Computed values

Q: What does DFT-r2SCAN give for trigonal NiCu2In5Sn intermetallic [P3m1, #156]?
A: The ΔE_HCOO* (r2SCAN) is -1.39 eV.